DFT results

crystal; space group; theory; site moments (U) [μB]; site moments (S) [μB]
Pd2US4; I41/a; DFT (r2SCAN); 1.96; -0.03